[DFT-r2SCAN] CaBeSbH [P3m1]: cell volume (Z = 1) = 69.28 Å³
[DFT-PBEsol] ScAsSe₃ [P2₁/m]: cell volume (Z = 2) = 238.2 Å³
[DFT (LDA)] YbNi₂Si₂ [I4/mmm]: cell volume = 142.2 Å³, number of atoms in the cell = 10
[DFT-r2SCAN] Li₉Ca₂MgOF₁₃ [I4/mmm]: cell volume (104 atoms) = 983.8 Å³
[vdW-DF-C09] YSeCl [Pmmn]: cell volume = 165.4 Å³, number of formula units Z = 2, volume per atom = 27.57 Å³
[PET-MAD-S 1.6 (machine-learned potential)] Nb5Se4 [I4/m]: cell volume = 340.6 Å³, number of atoms in the cell = 18
[DFT (LDA)] Mg₃Zn₃SSe₅ [Cm]: cell volume = 561.6 Å³, number of atoms in the cell = 24, volume per atom = 23.40 Å³
[r2SCAN+D3(BJ)] tantalum arsenide [I4₁md]: cell volume (Z = 4) = 136.8 Å³
[r2SCAN+rVV10] arsenic trioxide [P4₂/n]: cell volume = 341.2 Å³, number of formula units Z = 4
[DFT-r2SCAN] LuRhF₇ [P2₁]: cell volume = 244.4 Å³, number of atoms in the cell = 18
[PET-MAD-S 1.6 (machine-learned potential)] Ge₁₀Sn₃SiC₂ [Cm]: cell volume = 685.6 Å³, number of atoms in the cell = 32, volume per atom = 21.43 Å³
[DFT-PBEsol] TiTaSiGe [Pmmm]: cell volume (Z = 2) = 124.1 Å³
[r2SCAN+rVV10] Cs2Mg4In2P3 [I4/mmm]: cell volume = 644.4 Å³, number of atoms in the cell = 22
[r2SCAN+rVV10] Ba2Au2P [C2/m]: cell volume (Z = 4) = 581.8 Å³
[DFT-r2SCAN] CdAsP [I2₁2₁2₁]: cell volume (12 atoms) = 286.5 Å³, volume per atom = 23.88 Å³
[SevenNet-0 (machine-learned potential)] NaAgNb2O6 [R3]: cell volume (hexagonal axes) = 381.9 Å³, number of atoms in the cell = 30, volume per atom = 12.73 Å³
[DFT-PBEsol] V3MoAl2C2 [P3m1]: cell volume = 96.91 Å³, number of atoms in the cell = 8
[DFT-r2SCAN] Nb₃NiSi₂ [Pmc2₁]: cell volume (72 atoms) = 1078 Å³
[r2SCAN+rVV10] BaCa₂Ga₂Al₃ [P6₃/mmc]: cell volume (16 atoms) = 383.8 Å³, volume per atom = 23.99 Å³
[DFT-PBE] AgCuAl₃ [P3m1]: cell volume (5 atoms) = 82.71 Å³, volume per atom = 16.54 Å³
[DFT-r2SCAN] Mg3Rh3As [R-3m]: cell volume (hexagonal axes) = 336.4 Å³, number of atoms in the cell = 21
[DFT-PBEsol] NaGaSe₂ [I4/mcm]: cell volume = 359.1 Å³, number of formula units Z = 4
[DFT-r2SCAN] Ca₃MgTe₄ [R-3m]: cell volume (hexagonal axes) = 741.1 Å³, number of atoms in the cell = 24
[DFT-r2SCAN] Pt7Cu [Fm-3m]: cell volume = 475.6 Å³, number of formula units Z = 4